Calculated properties

Al2Ga2Ni3 (R-3m)
functional: DFT-r2SCAN
remark: metallic, and in good metals electrons carry most of the heat
ratio of bulk modulus to shear modulus: 2.27
longitudinal wave velocity: 5.89 km s⁻¹
v_t: 3.10 km s⁻¹
average acoustic velocity: 3.47 km s⁻¹
Debye temperature: 440 K
κ_min: 1.2 W/mK

Sn6Sb2AsTe3 (C2/m)
functional: r2SCAN+rVV10
remark: metallic, and in good metals electrons carry most of the heat
ratio of bulk modulus to shear modulus: 2.62
longitudinal wave velocity: 3.49 km s⁻¹
v_t: 1.76 km s⁻¹
average acoustic velocity: 1.97 km s⁻¹
Debye temperature: 191 K
κ_min: 0.41 W/mK

Ga11O15N (P1)
functional: DFT-r2SCAN
ratio of bulk modulus to shear modulus: 2.20
longitudinal wave velocity: 7.23 km s⁻¹
v_t: 3.85 km s⁻¹
average acoustic velocity: 4.30 km s⁻¹
Debye temperature: 587 K
κ_min: 1.7 W/mK

SnAl2Au4 (R-3m)
functional: DFT-r2SCAN
remark: metallic, and in good metals electrons carry most of the heat
ratio of bulk modulus to shear modulus: 4.85
longitudinal wave velocity: 3.33 km s⁻¹
v_t: 1.34 km s⁻¹
average acoustic velocity: 1.52 km s⁻¹
Debye temperature: 168 K
κ_min: 0.47 W/mK

SnIn2La (P4/mmm)
functional: DFT-r2SCAN
remark: metallic, and in good metals electrons carry most of the heat
ratio of bulk modulus to shear modulus: 2.13
longitudinal wave velocity: 3.52 km s⁻¹
v_t: 1.89 km s⁻¹
average acoustic velocity: 2.11 km s⁻¹
Debye temperature: 209 K
κ_min: 0.45 W/mK

In5RhLa3 (P-62m)
functional: DFT-r2SCAN
remark: metallic, and in good metals electrons carry most of the heat
ratio of bulk modulus to shear modulus: 1.73
longitudinal wave velocity: 3.87 km s⁻¹
v_t: 2.21 km s⁻¹
average acoustic velocity: 2.46 km s⁻¹
Debye temperature: 244 K
κ_min: 0.52 W/mK

WAl2O6 (P42/mnm)
functional: DFT-r2SCAN
ratio of bulk modulus to shear modulus: 1.67
longitudinal wave velocity: 8.23 km s⁻¹
v_t: 4.75 km s⁻¹
average acoustic velocity: 5.27 km s⁻¹
Debye temperature: 738 K
κ_min: 2.2 W/mK

VZnAsO6 (P-31c)
functional: DFT-r2SCAN
ratio of bulk modulus to shear modulus: 2.66
longitudinal wave velocity: 6.76 km s⁻¹
v_t: 3.38 km s⁻¹
average acoustic velocity: 3.79 km s⁻¹
Debye temperature: 523 K
κ_min: 1.6 W/mK

FeH10C8O12 (P-1)
functional: r2SCAN+U+rVV10
ratio of bulk modulus to shear modulus: 1.94
longitudinal wave velocity: 5.25 km s⁻¹
v_t: 2.90 km s⁻¹
average acoustic velocity: 3.24 km s⁻¹
Debye temperature: 463 K
κ_min: 1.4 W/mK

Zn5Rh (Cmmm)
functional: DFT-r2SCAN
remark: metallic, and in good metals electrons carry most of the heat
ratio of bulk modulus to shear modulus: 2.87
longitudinal wave velocity: 4.62 km s⁻¹
v_t: 2.25 km s⁻¹
average acoustic velocity: 2.53 km s⁻¹
Debye temperature: 315 K
κ_min: 0.89 W/mK

Pt7ScCa2Si3 (I-4m2)
functional: DFT-r2SCAN
remark: metallic, and in good metals electrons carry most of the heat
ratio of bulk modulus to shear modulus: 2.68
longitudinal wave velocity: 4.46 km s⁻¹
v_t: 2.23 km s⁻¹
average acoustic velocity: 2.50 km s⁻¹
Debye temperature: 287 K
κ_min: 0.74 W/mK

WMn2O5 (C2/c)
functional: r2SCAN+U
ratio of bulk modulus to shear modulus: 2.97
longitudinal wave velocity: 5.73 km s⁻¹
v_t: 2.76 km s⁻¹
average acoustic velocity: 3.10 km s⁻¹
Debye temperature: 405 K
κ_min: 1.2 W/mK

SrLaCuGaO5 (Cm)
functional: DFT-r2SCAN
ratio of bulk modulus to shear modulus: 2.18
longitudinal wave velocity: 5.76 km s⁻¹
v_t: 3.07 km s⁻¹
average acoustic velocity: 3.43 km s⁻¹
Debye temperature: 429 K
κ_min: 1.2 W/mK

La3Si3Cl2 (C2/m)
functional: r2SCAN+rVV10
remark: metallic, and in good metals electrons carry most of the heat
ratio of bulk modulus to shear modulus: 1.75
longitudinal wave velocity: 4.98 km s⁻¹
v_t: 2.84 km s⁻¹
average acoustic velocity: 3.15 km s⁻¹
Debye temperature: 320 K
κ_min: 0.69 W/mK

Ta3TiSc3N8 (R-3m)
functional: DFT-r2SCAN
remark: metallic, and in good metals electrons carry most of the heat
ratio of bulk modulus to shear modulus: 1.40
longitudinal wave velocity: 7.73 km s⁻¹
v_t: 4.68 km s⁻¹
average acoustic velocity: 5.17 km s⁻¹
Debye temperature: 688 K
κ_min: 1.9 W/mK

La3Ti2O7 (Fmmm)
functional: r2SCAN+U
remark: metallic, and in good metals electrons carry most of the heat
ratio of bulk modulus to shear modulus: 3.74
longitudinal wave velocity: 5.91 km s⁻¹
v_t: 2.63 km s⁻¹
average acoustic velocity: 2.96 km s⁻¹
Debye temperature: 372 K
κ_min: 1.1 W/mK